Simulation summary

r2SCAN+rVV10 predicts that NiRhBi₆ (Pmc2₁) has an ω_p,max of 4.34 eV and a maximum-to-median ratio of the three principal plasma frequencies of 1.5. DFT-r2SCAN gives YZn₃P₃ (R3m) an optical permittivity ε_opt of 11.90, a frequency of the lowest Γ-point optical mode of -5 1/cm and a highest Γ-point phonon frequency including LO–TO splitting of 368 1/cm. DFT-r2SCAN predicts that HfNb₃GaC₃ (P3m1) has a smallest principal plasma frequency of 0.63 eV, a plasma frequency maximized over polarization directions of 1.04 eV, a root-mean-square Fermi speed ⟨v_F²⟩^(1/2) of 2.74 10⁵ m/s, an electron mean free path–resistivity product λρ_0 of 167.1 10⁻¹⁶ Ω m², a resistivity × electron MFP, best axis of 135.7 10⁻¹⁶ Ω m² and a resistivity–mean free path product along the least favorable axis of 311.4 10⁻¹⁶ Ω m². In experiments on unstrained Nb0.5Ta0.5 (alloy, Im-3m), the resistivity is 16.66 μΩ cm (300 K, drawn wire). DFT-r2SCAN predicts that TaNb (Pm3̄m) (keeping the TaMo lattice) has an electrical resistivity at 300 K of 12.3 μΩ·cm.